{"compound": "rhombohedral CsCa(OH)₃", "space_group": "R3, no. 146", "method": "r²SCAN+rVV10", "volumetric mass density [g cm⁻³]": 3.54, "E_coh [eV atom⁻¹]": 4.14}
{"compound": "rhombohedral Li₃TlCl₆", "space_group": "R3, no. 146", "method": "r²SCAN+rVV10", "volumetric mass density [g cm⁻³]": 3.51, "ΔE vs. competing phases [meV/atom]": 9, "E_coh [eV atom⁻¹]": 3.15}
{"compound": "orthorhombic K₃BaSbTe", "space_group": "Pmma, no. 51", "method": "r²SCAN+rVV10", "volumetric mass density [g cm⁻³]": 3.72, "ΔE vs. competing phases [meV/atom]": 14, "E_coh [eV atom⁻¹]": 2.82}
{"compound": "orthorhombic Sr₂Ni₂O₅", "space_group": "Amm2, no. 38", "method": "r²SCAN+U", "volumetric mass density [g cm⁻³]": 5.23, "ΔE vs. competing phases [meV/atom]": 162}